{"compound": "Fe4As", "space_group": "P-43m, #215", "method": "PBE", "unit cell volume [Å³]": 77.00, "number of formula units Z": 1}
{"compound": "Ta2NbAsSb2", "space_group": "Amm2, #38", "method": "HSE12s", "cell volume V (12 atoms) [Å³]": 234.8}
{"compound": "Ti3CrCN", "space_group": "Amm2, #38", "method": "MACE-MPA-0 (machine-learned potential)", "cell volume V [Å³]": 141.9, "number of formula units Z": 2}
{"compound": "Zr4FeGa", "space_group": "P4/mcc, #124", "method": "r2SCAN", "conventional cell volume [Å³]": 236.8, "number of formula units Z": 2}
{"compound": "gold(I) cyanide (AuCN)", "space_group": "P6mm, #183", "method": "r²SCAN+D3(BJ)", "cell volume V [Å³]": 49.32, "number of atoms in the cell": 3}
{"compound": "Ti3Nb3CdGa", "space_group": "R3, #146", "method": "r²SCAN+rVV10", "volume of the conventional unit cell (hexagonal axes, 24 atoms) [Å³]": 412.3, "volume per atom [Å³]": 17.18}
{"compound": "HfPdCuAl", "space_group": "P-6m2, #187", "method": "r2SCAN", "conventional cell volume [Å³]": 127.8, "number of atoms in the cell": 8}
{"compound": "Y2RuO6", "space_group": "P21/c, #14", "method": "r2SCAN", "unit-cell volume [Å³]": 230.2, "number of atoms in the cell": 18}
{"compound": "La2CrAlO6", "space_group": "P4/mmm, #123", "method": "HSE06", "remark": "not the ground state", "volume of the unit cell (Z = 1) [Å³]": 111.6}
{"compound": "Ag2MgGeS4", "space_group": "Pmn21", "method": "r2SCAN", "cell volume [Å³]": 357.8, "number of formula units Z": 2}
{"compound": "Cr2NbO6", "space_group": "P21, #4", "method": "r²SCAN+U", "cell volume [Å³]": 187.0, "number of formula units Z": 2}
{"compound": "WPt8", "space_group": "I4/mmm, #139", "method": "LDA", "volume of the unit cell (Z = 2) [Å³]": 267.4}